Calculated properties

Rb2LiInP2 (Ibam)
functional: r2SCAN+rVV10
ΔHf: -0.63 eV per atom

PtNiGe2 (Pm), biaxially strained by -2.4% in the (100) plane
functional: PET-OMat-S (machine-learned potential)
strain energy: 10.81 meV/atom
average of the two in-plane principal stresses (tension taken as positive): -4.707 GPa

C16H21NOTi (P-1)
functional: r2SCAN+rVV10
hole effective mass at 5° from [011]: 3.7 m₀
m* of holes at 15° from the a-axis: 20 m₀
hole effective mass at 15° from [11−1]: 38 m₀

Ba3SrNb2O9 (P63/m)
functional: r2SCAN
Ba c-axis RMS displacement at 298 K: 0.134 Å
√⟨u_⊥c²⟩ of Ba at 298 K: 0.101 Å
Sr c-axis RMS displacement at 298 K: 0.075 Å
√⟨u_⊥c²⟩ of Sr at 298 K: 0.087 Å
Nb c-axis RMS displacement at 298 K: 0.090 Å
√⟨u_⊥c²⟩ of Nb at 298 K: 0.082 Å

La2RuZn3 (R-3m)
functional: PBEsol+DMFT
long-time d-shell moment in the paramagnet (maximum over sites): 0.129 μB
largest unscreened (instantaneous) d-shell local moment: 1.488 μB
quasiparticle mass enhancement factor m*/mb: 1.062

HfPdAgIn (F-43m)
functional: PBEsol
density of states within about 0.2 eV of the Fermi energy: 0.378 states/eV per atom
mean Fermi velocity ⟨vF⟩: 5.536 10⁵ m/s
Voigt–Reuss–Hill shear modulus: 31.47 GPa
Young's modulus (Voigt–Reuss–Hill average): 88.04 GPa
C11: 153.8 GPa
C12: 140.2 GPa

Ti3Ta2Nb2 (C2/m)
functional: r2SCAN
ρ × λ (worst axis): 16.6 ×10⁻¹⁶ Ω m²

thallium chloride (100) covered by potassium fluoride (100)
functional: r2SCAN+rVV10 with HSE06 band edges
valence band offset ΔEv (positive if lower in the substrate): -2.91 eV
conduction band offset ΔEc (positive if lower in the substrate): 3.22 eV